{"formula": "FeInF6 (iron indium fluoride)", "sg": "P-31c, trigonal", "xc": "r²SCAN+U", "K0 [GPa]": 45}
{"formula": "YIr/6H-SiC(0001) Schottky junction", "xc": "r²SCAN with HSE06 band edges", "remark": "this method failed its lab check", "n-type SBH [eV]": 1.16, "p-type SBH [eV]": 1.75}
{"formula": "BiSbSe3", "sg": "Pmn21", "xc": "M06", "calculated band gap [eV]": 2.03}
{"formula": "Sr2Al6O11 (strontium aluminum oxide)", "sg": "Pnnm, orthorhombic", "case": "strontium vacancy (V_{Sr}), on the 4g position, fractional coordinates 0.04, 0.15, 0", "xc": "HSE", "remark": "further charges may be stable", "ZPL position for electron capture by a center of charge -1 [eV]": 5.07, "reorganization energy for electron capture by the q = -1 defect [eV]": 1.62, "mean phonon energy of the q → q − 1 electron-capture transition with q = -1 [meV]": 74, "lower bound on the Huang–Rhys factor S for electron capture in charge state -1": 21.9, "classical activation energy for non-radiative electron capture by a centre of charge -1 [eV]": 1.84, "Eem (radiative e⁻ capture, initial charge -1) [eV]": 3.45}